| crystal | space group | system | functional | remark | result |
|---|---|---|---|---|---|
| rhombohedral MnNa2TeO6 | No. 146 | Cr_Mn, 1 in 4 | EV93 | - | net spin magnetic moment per cell 11 μB; maximum local spin moment 2.779 μB |
| monoclinic MnBa2O3 | No. 15 | S_O (site 2 of 4), 1 in 12 | MGGAC | not the ground state | net spin magnetic moment per cell 20 μB; maximum local spin moment 4.398 μB |
| BaSiP2O8 | C2/m | Mo substituting for Si, 1 in 4 | r²SCAN | - | net spin magnetic moment per cell 2 μB |
| MnB2SnO6 | R-3 | Ni substituting for B, 1 in 8 | r2SCAN+rVV10 | - | net spin magnetic moment per cell 21 μB; maximum local spin moment 4.420 μB |
| monoclinic Ni2MgO4 | No. 12 | Zn_Ni (site 1 of 3), 1 in 8 | HSE | - | net spin magnetic moment per cell 6 μB; maximum local spin moment 0.905 μB |
| orthorhombic Sc2SSe2 | No. 71 | As_Se, 10% As | r²SCAN | - | net spin magnetic moment per cell 1 μB; maximum local spin moment 0.411 μB |
| monoclinic copper metasilicate | No. 11 | Hf_Cu, 1 in 6 | rev-vdW-DF2 | not the ground state | net spin magnetic moment per cell 3 μB; maximum local spin moment 0.499 μB |
| monoclinic GaIn5P6 | No. 8 | neutral V_In (site 4 of 5), 36-atom cell | r²SCAN | doubtful: the moment doesn't fit the electron count, so bands are partly filled on this k-mesh | net spin magnetic moment per cell 2.222 μB; maximum local spin moment 0.464 μB |